Calculated properties

Calculations on IrGa4Al (space group I4/mcm) with vdW-DF3-opt1 yield an electronic density of states near the Fermi level (within about 0.4 eV) of 0.360 states/eV per atom.

With DFT-HSE06, we obtain for Ru2MgGe2 (space group P4/mbm) an electronic density of states near the Fermi level (within about 0.4 eV) of 0.285 states/eV per atom.